DFT results

[r²SCAN+SOC] Nb₃Ru [No. 71]: unit cell volume (Z = 2) = 134.3 Å³, volume per atom = 16.78 Å³
[EAM (force field)] CoPdCu [Imm2]: conventional cell volume (6 atoms) = 76.50 Å³, volume per atom = 12.75 Å³
[MACE-MPA-0 (machine-learned potential)] Heusler VFe₂Ga: unit cell volume = 192.0 Å³, number of formula units Z = 4, volume per atom = 12.00 Å³
[DFT-r2SCAN] Li4ZnWN4 [Pmmn]: unit-cell volume = 216.4 Å³, number of formula units Z = 2
[DFT-r2SCAN] SrLaAu4 [Cmmm]: volume of the conventional unit cell = 300.6 Å³, number of atoms in the cell = 12
[SevenNet-0 (machine-learned potential)] Sr₂SnPbO₆ [No. 123]: unit cell volume = 148.2 Å³, number of atoms in the cell = 10, volume per atom = 14.82 Å³
[DFT-PBEsol] SrZn5 [P6/mmm]: unit cell volume = 106.4 Å³, number of atoms in the cell = 6, volume per atom = 17.73 Å³
[DFT-PBEsol] Ca3AgGa3Sn2 [P-62m]: conventional cell volume (Z = 1) = 205.6 Å³
[PET-OMat-S (machine-learned potential)] CdCO₃ [No. 62]: cell volume = 228.9 Å³, number of atoms in the cell = 20
[r²SCAN+rVV10] PbLa₂SnO₆ [No. 146]: unit cell volume (hexagonal axes, 30 atoms) = 477.2 Å³
[DFT-PBEsol] Pd₃MoSe₅ [No. 146]: unit cell volume (hexagonal axes, 27 atoms) = 492.9 Å³
[GFN1-xTB (tight binding)] Si₂Ge₃ [No. 160]: volume of the conventional unit cell (hexagonal axes) = 701.4 Å³, number of atoms in the cell = 30
[DFT-HSE06] HgZnSe₂ [No. 122]: cell volume V = 417.1 Å³, number of formula units Z = 4
[DFT-r2SCAN] Pd₁₂GaBi₃ [No. 123]: unit-cell volume (16 atoms) = 265.3 Å³
[DFT-PBE] BaSr3F4Cl4 [I4mm]: unit-cell volume = 514.0 Å³, number of formula units Z = 2
[DFT-r2SCAN] LaRuCoSi₂ [No. 119]: unit-cell volume (10 atoms) = 169.8 Å³
[DFT-PBEsol] Al₄N₃P [No. 8]: unit-cell volume (Z = 2) = 200.1 Å³, volume per atom = 12.51 Å³
[PBE+D3(BJ)] beta-Sb₂Te₃: conventional cell volume = 612.6 Å³, number of formula units Z = 4, volume per atom = 30.63 Å³
[DFT-r2SCAN] La2Pa6As7 [Fm-3m]: unit-cell volume = 1614 Å³, number of atoms in the cell = 60
[DFT-r2SCAN] HfAgSn₂ [No. 5]: conventional cell volume = 3390 Å³, number of atoms in the cell = 160
[rev-vdW-DF2] UO [Fm-3m]: unit-cell volume (8 atoms) = 113.1 Å³, volume per atom = 14.14 Å³
[LAK] A15 Zr₃Au: unit cell volume (8 atoms) = 175.8 Å³, volume per atom = 21.98 Å³
[DFT-PBEsol] Ga₂SiSe [No. 43]: volume of the conventional unit cell = 746.1 Å³, number of formula units Z = 8
[DFT-HSE06] Ta2Fe2Ir3Rh [Fmmm]: unit cell volume = 464.5 Å³, number of formula units Z = 4, volume per atom = 14.51 Å³